formula, symmetry, method, result
Pb5SSe2Te2, R-3m, PBEsol, "volume of the unit cell (hexagonal axes, 30 atoms) 891.4 Å³; volume per atom 29.71 Å³"
BiB3O6, R3, HSE06, "unit-cell volume (hexagonal axes, Z = 3) 375.3 Å³; volume per atom 12.51 Å³"
MoGe2C3, "P3m1, no. 156", HSE06, cell volume V 72.99 Å³; number of formula units Z 1
IrRu3Si4, Pm, LDA, unit cell volume (Z = 1) 106.0 Å³